Calculated properties

1. Cs3TeO3F3 (R3, No. 146): SevenNet-l3i5 (machine-learned potential) volume of the unit cell (hexagonal axes) 674.6 Å³, number of atoms in the cell 30
2. Cs2CuF6 (Fm-3m, No. 225): MACE-MPA-0 (machine-learned potential) volume of the unit cell (Z = 4) 831.7 Å³
3. RbCdScTe3 (Cmcm, No. 63): DFT (r2SCAN) volume of the unit cell (24 atoms) 826.6 Å³
4. Ag3IrCl6F2 (C2/m, No. 12): DFT (r2SCAN) volume of the unit cell (Z = 2) 505.7 Å³, volume per atom 21.07 Å³
5. HgZn5S5Se (P3m1, No. 156): DFT (PBEsol) volume of the unit cell (Z = 1) 248.1 Å³
6. Hf2SnSSe5 (Cm, No. 8): r2SCAN+D3(BJ) volume of the unit cell 458.6 Å³, number of atoms in the cell 18, volume per atom 25.48 Å³
7. L12 NbZn3 (Pm-3m): DFT (PBEsol) volume of the unit cell 58.28 Å³, number of atoms in the cell 4
8. Y2AuSi2 (P4/mbm): PET-OMAD-S (machine-learned potential) volume of the unit cell (10 atoms) 196.4 Å³
9. beta′-CuZn: r2SCAN, at 300 K with vibrations volume of the unit cell 25.32 Å³, number of formula units Z 1
10. CsUS3 (R-3, No. 148): r2SCAN+rVV10 volume of the unit cell (hexagonal axes) 1001 Å³, number of formula units Z 6, volume per atom 33.37 Å³
11. KInO2 (R-3m, No. 166): r2SCAN+rVV10 volume of the unit cell (hexagonal axes, Z = 3) 171.6 Å³, volume per atom 14.30 Å³
12. Li2Se2SbPS2 (Pm, No. 6): DFT (PBEsol) volume of the unit cell (24 atoms) 495.1 Å³